Calculated properties

Formula & Symmetry & Functional & Result \\
\hline
LaMg3In2 & No. 12 & r²SCAN & field gradient Vzz (La) 6.48 ×10²¹ V/m²; field gradient's asymmetry (La) 0.02; quadrupole coupling size (La) 32.3 MHz; highest NQR line (La) 6.91 MHz \\
IrSCl & No. 156 & r2SCAN+rVV10 & field gradient Vzz (S) -11.5 ×10²¹ V/m²; field gradient's asymmetry (S) 0.00; quadrupole coupling size (S) 19.4 MHz; highest NQR line (S) 9.69 MHz; field gradient Vzz (Cl) 4.22 ×10²¹ V/m²; field gradient's asymmetry (Cl) 0.00 \\
Zn2CrTa2O8 & No. 2 & r2SCAN+U & field gradient Vzz (Cr) -4.89 ×10²¹ V/m²; field gradient's asymmetry (Cr) 0.27; quadrupole coupling size (Cr) 17.7 MHz; highest NQR line (Cr) 8.98 MHz \\
Ta4ZnGeC2 & P-6m2 & r²SCAN & field gradient Vzz (Zn) -8.55 ×10²¹ V/m²; field gradient's asymmetry (Zn) 0.00; quadrupole coupling size (Zn) 25.2 MHz; highest NQR line (Zn) 7.57 MHz; field gradient Vzz (Ge) -11.4 ×10²¹ V/m²; field gradient's asymmetry (Ge) 0.00 \\
Ta5Mo2 & No. 12 & r²SCAN & field gradient Vzz (Mo) 1.07 ×10²¹ V/m²; field gradient's asymmetry (Mo) 0.88; quadrupole coupling size (Mo) 0.567 MHz; highest NQR line (Mo) 0.153 MHz \\
Ba2PdPt3Sb4 & P-4m2 & r²SCAN & field gradient Vzz (Ba) 1.40 ×10²¹ V/m²; field gradient's asymmetry (Ba) 0.81; quadrupole coupling size (Ba) 8.01 MHz; highest NQR line (Ba) 4.42 MHz \\
Na3Bi(BO3)(PO4) & No. 11 & r²SCAN & field gradient Vzz (Bi) -43.0 ×10²¹ V/m²; field gradient's asymmetry (Bi) 0.31; quadrupole coupling size (Bi) 439 MHz; highest NQR line (Bi) 72.5 MHz; field gradient Vzz (B) 3.05 ×10²¹ V/m²; field gradient's asymmetry (B) 0.43 \\
AcPdPt2Ga2 & No. 164 & r²SCAN & field gradient Vzz (Ac) -29.2 ×10²¹ V/m²; field gradient's asymmetry (Ac) 0.00; field gradient's asymmetry (Pd) 0.00 \\